Computed values

[r²SCAN] YbBiGeO5 [Pbca]: electrons per atom (filled shells, Bi 6p) = 1.4, band centre from the valence band top (filled shells, Bi 6p) = -3.35 eV, electrons per atom (filled shells, Ge 4s) = 0.5, band centre from the valence band top (filled shells, Ge 4s) = -6.90 eV, electrons per atom (filled shells, Ge 4p) = 1.0, band centre from the valence band top (filled shells, Ge 4p) = -4.09 eV
[r²SCAN] CuGe4Rb3 [Pmmn]: electrons per atom (filled shells, Ge 4p) = 3.0, band centre from the valence band top (filled shells, Ge 4p) = -1.78 eV
[r²SCAN] pyrite-type O2Zn: electrons per atom (filled shells, Zn 3d) = 9.9, band centre from the valence band top (filled shells, Zn 3d) = -5.28 eV, electrons per atom (filled shells, O 2p) = 4.6, band centre from the valence band top (filled shells, O 2p) = -4.60 eV
[r²SCAN] Pd3Si [C2/m]: electrons per atom (filled shells, Pd 4d) = 9.3, band centre from the Fermi level (filled shells, Pd 4d) = -3.30 eV, electrons per atom (filled shells, Si 3p) = 2.5, band centre from the Fermi level (filled shells, Si 3p) = -4.72 eV
[r²SCAN] Y2AgZn3Al4 [P-4m2]: electrons per atom (filled shells, Y 4d) = 2.3, band centre from the Fermi level (filled shells, Y 4d) = -2.04 eV, electrons per atom (filled shells, Ag 4d) = 9.7, band centre from the Fermi level (filled shells, Ag 4d) = -5.66 eV, electrons per atom (filled shells, Zn 3d) = 9.9, band centre from the Fermi level (filled shells, Zn 3d) = -7.75 eV
[r²SCAN] Ag2InSc8 [C2/m]: electrons per atom (filled shells, In 5p) = 3.0, band centre from the Fermi level (filled shells, In 5p) = -1.83 eV
[r²SCAN] Dy2Ir3Ge5 [Ibam]: electrons per atom (filled shells, Dy 5d) = 2.2, band centre from the Fermi level (filled shells, Dy 5d) = -2.98 eV, electrons per atom (filled shells, Ir 5d) = 8.1, band centre from the Fermi level (filled shells, Ir 5d) = -3.38 eV, electrons per atom (filled shells, Ge 4s) = 1.4, band centre from the Fermi level (filled shells, Ge 4s) = -9.42 eV
[r²SCAN+rVV10] Cs4O4Pa [C2/m]: electrons per atom (filled shells, Cs 5p) = 5.9, band centre from the Fermi level (filled shells, Cs 5p) = -10.61 eV, electrons per atom (filled shells, Pa 6d) = 1.7, band centre from the Fermi level (filled shells, Pa 6d) = -4.94 eV, electrons per atom (filled shells, Pa 5f) = 1.5, band centre from the Fermi level (filled shells, Pa 5f) = -3.78 eV
[r²SCAN] Sc4Ni3Rh [Pmmm]: electrons per atom (filled shells, Sc 3d) = 1.9, band centre from the Fermi level (filled shells, Sc 3d) = -2.32 eV, electrons per atom (filled shells, Ni 3d) = 8.9, band centre from the Fermi level (filled shells, Ni 3d) = -2.07 eV, electrons per atom (filled shells, Rh 4d) = 8.4, band centre from the Fermi level (filled shells, Rh 4d) = -2.97 eV
[r²SCAN] FeNiRhGa [F-43m]: electrons per atom (filled shells, Fe 3d) = 6.5, band centre from the Fermi level (filled shells, Fe 3d) = -3.84 eV, electrons per atom (filled shells, Ni 3d) = 8.9, band centre from the Fermi level (filled shells, Ni 3d) = -2.29 eV, electrons per atom (filled shells, Rh 4d) = 8.4, band centre from the Fermi level (filled shells, Rh 4d) = -3.33 eV
[r²SCAN] Ti2Rh3Pd3 [Pmmm]: electrons per atom (filled shells, Ti 3d) = 2.7, band centre from the Fermi level (filled shells, Ti 3d) = -2.45 eV, electrons per atom (filled shells, Rh 4d) = 8.3, band centre from the Fermi level (filled shells, Rh 4d) = -2.65 eV, electrons per atom (filled shells, Pd 4d) = 9.2, band centre from the Fermi level (filled shells, Pd 4d) = -3.55 eV
[r²SCAN] Ba2KO6Re [P2_1/c]: electrons per atom (filled shells, O 2p) = 5.1, band centre from the valence band top (filled shells, O 2p) = -1.81 eV
[r²SCAN] Ga2HfMn [Pnma]: electrons per atom (filled shells, Ga 4p) = 2.3, band centre from the Fermi level (filled shells, Ga 4p) = -3.35 eV
[r²SCAN] Ir4Lu5Si10 [P4/mbm]: electrons per atom (filled shells, Lu 5d) = 2.3, band centre from the Fermi level (filled shells, Lu 5d) = -3.41 eV, electrons per atom (filled shells, Lu 4f) = 14, band centre from the Fermi level (filled shells, Lu 4f) = -4.83 eV, electrons per atom (filled shells, Ir 5d) = 8.1, band centre from the Fermi level (filled shells, Ir 5d) = -3.80 eV
[r²SCAN] LiLa2ThS5 [Cmc21]: electrons per atom (filled shells, La 5d) = 1.7, electrons per atom (filled shells, La 4f) = 0.2, band centre from the Fermi level (filled shells, La 4f) = -3.21 eV, electrons per atom (filled shells, Th 6d) = 2.5, electrons per atom (filled shells, Th 5f) = 0.6, band centre from the Fermi level (filled shells, Th 5f) = -3.55 eV
[r²SCAN+rVV10] Br4Cl2K2Ru [C2/m]: electrons per atom (filled shells, Cl 3p) = 5.4, band centre from the valence band top (filled shells, Cl 3p) = -3.05 eV